First-principles data

Mg2In3Ga2 in P-1 by r2SCAN -> elastic stiffness constant C24 -8.0 GPa, elastic stiffness constant C25 -3.7 GPa, elastic stiffness constant C26 1.9 GPa, elastic stiffness constant C34 -3.3 GPa, elastic stiffness constant C35 3.1 GPa, elastic stiffness constant C36 -5.8 GPa
GaNiHf in P-62m, No. 189 by r2SCAN -> average volume per atom 15.1 Å3/atom
Ruddlesden-Popper Al2La2SrO7 by r²SCAN shifted to the HSE06 gap -> E_onset (direct absorption, α = 1/μm) 5.51 eV, computed absorption onset energy minus bandgap 1.14 eV, E_onset (direct absorption, α = 10/μm) 6.31 eV, direct optical absorption coefficient α at λ = 589 nm 0.00 per μm, photovoltaic efficiency limit of a 0.5 μm film from direct optical transitions 0.0 %
CdNb2Ti in P4_2/mmc, No. 131 by HISS -> computed band-gap energy 0.00 eV
Bi3SbTe6 in R-3m, No. 166 by r²SCAN+rVV10 and r²SCAN -> ⟨ħω_LO⟩ 15 meV
InSc3O6 in R-3, No. 148 by AM05 (remark: doubtful) -> directional harmonic mean hole mass ⟨1/mh*⟩⁻¹ 2.513 m0
germanium selenide in R3m, No. 160 by r2SCAN -> frequency ω of the strongest infrared-active mode 126 cm-1, integrated intensity of the strongest infrared absorption band 800 km/mol, infrared intensity sum 929 km/mol, highest infrared-active longitudinal optical mode frequency 211 cm-1
dichromium carbide in P-31m, No. 162 by r2SCAN -> electric field gradient Vzz at Cr 3.63 ×10²¹ V/m², chromium electric field gradient (EFG) asymmetry parameter 0.63, Cr quadrupolar coupling constant CQ (absolute value) 13.2 MHz, highest nuclear quadrupole resonance frequency of chromium 7.01 MHz
Pm-3m YPd3(100) on P213 RuSi(100) by r²SCAN+rVV10 -> shortest distance across the interface 2.31 Å, dipole potential step across the interface 0.08 eV
InRhNiTi in F-43m, No. 216 by r2SCAN -> net magnetization 0.00 μ_B/atom
sodium lanthanum tungstate in I-4, No. 82 by r²SCAN shifted to the HSE06 gap -> refractive index for 589 nm light polarised normal to the c axis 2.02, n (E ∥ c, λ = 589 nm) 1.99; vs observed: NaLaW2O8 (I41/a): refractive index 1.95 (single crystal, approximate, 1% Nd-doped laser crystal)
ordered HgTe0.25Se0.5S0.25 in I-42m, No. 121 by r²SCAN with spin–orbit coupling (remark: The undoped crystal's own electrons and holes change the coefficient by 10 μV/K or more up to 10¹⁹ per cm³ at 300 K, up to 10²⁰ at 600 K and up to 10²⁰ at 900 K, and the second set's often at heavier doping and lower temperature too. Those values, of which some even have their sign reversed, hang on the gap, and on giving electrons and holes the same relaxation time. r2SCAN usually makes a gap too narrow. HSE06 gives these bands a gap of 0.03 eV) -> intrinsic carrier concentration at 300 K 2.9e+18 cm^-3, intrinsic carrier concentration at 600 K 9e+18 cm^-3, intrinsic carrier concentration at 900 K 1.9e+19 cm^-3